Computed values

VTe2 (space group No. 12)
functional: r2SCAN+rVV10
E above hull: 99 meV/atom
cohesion energy: 3.76 eV per atom
density of states at the Fermi level: 0.47 per eV per atom
bare electronic specific heat coefficient γ: 3.36 mJ/(mol K²)
theoretical density: 6.55 g/cc
formation enthalpy with spin-orbit coupling: -0.446 eV per atom

MgAl2S4 (space group Pnma)
functional: r²SCAN
vibrational entropy S_vib at T = 50 K: 7.0 J/(mol K)
vibrational entropy S_vib at T = 100 K: 35.7 J/(mol K)
vibrational entropy S_vib at T = 200 K: 105.0 J/(mol K)
vibrational entropy S_vib at T = 298 K: 160.3 J/(mol K)
vibrational entropy S_vib at T = 600 K: 272.3 J/(mol K)
vibrational entropy S_vib at T = 1000 K: 359.8 J/(mol K)

K8Au2OSe (space group Cmmm)
functional: r²SCAN
E above hull: 80 meV/atom
cohesion energy: 2.24 eV per atom
density of states at the Fermi level: 0.28 per eV per atom
bare electronic specific heat coefficient γ: 8.0 mJ/(mol K²)
theoretical density: 2.67 g/cc
formation enthalpy with spin-orbit coupling: -0.643 eV per atom

KRuO3 (space group No. 221)
functional: PBEsol+DMFT
electronic specific-heat coefficient γ: 13.905 mJ/(mol K²)

BaYAgTe2S (space group Cmcm)
functional: r2SCAN+rVV10
Cv (T = 50 K): 71.4 J/(mol K)
Cv (T = 100 K): 116.4 J/(mol K)
Cv (T = 200 K): 139.2 J/(mol K)
Cv (T = 298 K): 144.6 J/(mol K)
Cv (T = 600 K): 148.2 J/(mol K)
Cv (T = 1000 K): 149.4 J/(mol K)

TaVSi2As2 (space group P4mm)
functional: PBEsol+DMFT
electronic specific-heat coefficient γ: 5.724 mJ/(mol K²)

Ca2Ag3AuAl4 (space group P-4m2)
functional: r²SCAN
E above hull: 71 meV/atom
cohesion energy: 3.40 eV per atom
density of states at the Fermi level: 0.41 per eV per atom
bare electronic specific heat coefficient γ: 9.6 mJ/(mol K²)
theoretical density: 5.72 g/cc
formation enthalpy with spin-orbit coupling: -0.353 eV per atom

Zr2PtCo3Ge4 (space group No. 115)
functional: PBEsol+DMFT
electronic specific-heat coefficient γ: 15.66 mJ/(mol K²)

MnPdTe4 (space group No. 12)
functional: r2SCAN+rVV10
E above hull: 24 meV/atom
cohesion energy: 3.34 eV per atom
density of states at the Fermi level: 0.39 per eV per atom
bare electronic specific heat coefficient γ: 5.58 mJ/(mol K²)
theoretical density: 7.33 g/cc
formation enthalpy with spin-orbit coupling: -0.354 eV per atom

SbP2O6 (space group Cmcm)
functional: r²SCAN
E above hull: 95 meV/atom
cohesion energy: 4.87 eV per atom
density of states at the Fermi level: 0.05 per eV per atom
bare electronic specific heat coefficient γ: 1.08 mJ/(mol K²)
theoretical density: 3.72 g/cc
formation enthalpy with spin-orbit coupling: -1.938 eV per atom

Ca2YAg2 (space group No. 127)
functional: r²SCAN
E above hull: 47 meV/atom
cohesion energy: 3.03 eV per atom
density of states at the Fermi level: 0.53 per eV per atom
bare electronic specific heat coefficient γ: 6.30 mJ/(mol K²)
theoretical density: 4.60 g/cc

SrAu4Sn (space group No. 216)
functional: r²SCAN
E above hull: 92 meV/atom
cohesion energy: 3.53 eV per atom
density of states at the Fermi level: 0.20 per eV per atom
bare electronic specific heat coefficient γ: 2.88 mJ/(mol K²)
theoretical density: 12.81 g/cc
formation enthalpy with spin-orbit coupling: -0.401 eV per atom

CoPtSe4 (space group No. 10), +3% uniaxial strain along [010]
functional: PBEsol+DMFT
electronic specific-heat coefficient γ: 4.458 mJ/(mol K²)

NiSi2O5 (space group No. 60)
functional: PET-OMat, harmonic, on a structure that the potential relaxed and DFT didn't
upper-to-lower edge frequency ratio of the lowest phonon band gap (machine-learning potential, 1 if no gap): 1.18
zero-point vibrational energy (ZPVE) from a machine-learning interatomic potential: 90.6 meV/atom
MLIP vibrational entropy S_vib at 298 K: 123.2 J/(mol K)

AgGaSe2 (space group No. 31)
functional: r2SCAN+rVV10
E above hull: 90 meV/atom
cohesion energy: 3.33 eV per atom
density of states at the Fermi level: 0.02 per eV per atom
bare electronic specific heat coefficient γ: 0.24 mJ/(mol K²)
theoretical density: 5.62 g/cc
experimental value: AgGaSe2 (I-42d): cohesive energy = 3.651 eV per atom (mass spectrometry), density = 5.71 g/cm³ (single crystal)

amorphous Zr–Ni–Cu–Si (54 at.% Zr, 21 at.% Ni, 17 at.% Cu and 8 at.% Si)
functional: r²SCAN
remark: a learned potential made the glass
density of states at the Fermi level: 0.82 per eV per atom
unrenormalized Sommerfeld coefficient γ: 2.3 ×10⁻⁴ k_B/K per atom

V6InSn (space group No. 38)
functional: PBEsol+DMFT at 600 K with a fixed double counting
minimum of the magnetic-ion character at the VBM and at the CBM (DMFT, 0 if gapless or if the gap is set by a wide band): 0.00 %
electronic heat capacity coefficient by DMFT: 37.6 mJ/(mol K²)

ScAl8 (space group No. 139)
functional: r²SCAN
E above hull: 100 meV/atom
cohesion energy: 3.75 eV per atom
density of states at the Fermi level: 0.43 per eV per atom
bare electronic specific heat coefficient γ: 9.18 mJ/(mol K²)
theoretical density: 2.88 g/cc

LaRh4Bi (space group No. 216)
functional: r²SCAN
E above hull: 101 meV/atom
cohesion energy: 5.02 eV per atom
density of states at the Fermi level: 0.48 per eV per atom
bare electronic specific heat coefficient γ: 6.78 mJ/(mol K²)
theoretical density: 11.46 g/cc
formation enthalpy with spin-orbit coupling: -0.318 eV per atom

ScZr2Au3 (space group No. 65)
functional: r²SCAN
E above hull: 55 meV/atom
cohesion energy: 4.91 eV per atom
density of states at the Fermi level: 0.63 per eV per atom
bare electronic specific heat coefficient γ: 9.00 mJ/(mol K²)
theoretical density: 11.41 g/cc
formation enthalpy with spin-orbit coupling: -0.669 eV per atom

Y5Ir2In4 (space group No. 55)
functional: r²SCAN
E above hull: 0.0 meV/atom
cohesion energy: 4.82 eV per atom
density of states at the Fermi level: 0.53 per eV per atom
bare electronic specific heat coefficient γ: 13.6 mJ/(mol K²)
theoretical density: 8.05 g/cc
formation enthalpy with spin-orbit coupling: -0.776 eV per atom

Mg4Pd2GaAl (space group No. 187)
functional: r²SCAN
E above hull: 23 meV/atom
cohesion energy: 3.19 eV per atom
density of states at the Fermi level: 0.28 per eV per atom
bare electronic specific heat coefficient γ: 5.28 mJ/(mol K²)
theoretical density: 4.69 g/cc

Y2NiIrAl4 (space group No. 38)
functional: r²SCAN
E above hull: 21 meV/atom
cohesion energy: 5.10 eV per atom
density of states at the Fermi level: 0.54 per eV per atom
bare electronic specific heat coefficient γ: 10.16 mJ/(mol K²)
theoretical density: 6.06 g/cc
formation enthalpy with spin-orbit coupling: -0.801 eV per atom

CaNi2F6 (space group No. 162)
functional: r2SCAN+U
Cv (T = 50 K): 29.7 J/(mol K)
Cv (T = 100 K): 85.5 J/(mol K)
Cv (T = 200 K): 160.2 J/(mol K)
Cv (T = 298 K): 190.8 J/(mol K)
Cv (T = 600 K): 215.1 J/(mol K)
Cv (T = 1000 K): 221.4 J/(mol K)